Ba4AuO in P21/m, #11; DFT (r2SCAN); field gradient Vzz (O): -0.24 ×10²¹ V/m²; field gradient's asymmetry (O): 0.69; quadrupole coupling size (O): 0.147 MHz; highest NQR line (O): 0.041 MHz
ordered Cd0.5Zn0.5SiAs2 in I-4, #82; DFT (r2SCAN); field gradient Vzz (Cd): 3.05 ×10²¹ V/m²; field gradient's asymmetry (Cd): 0.00; field gradient Vzz (Zn): 2.39 ×10²¹ V/m²; field gradient's asymmetry (Zn): 0.00; quadrupole coupling size (Zn): 7.05 MHz; highest NQR line (Zn): 2.12 MHz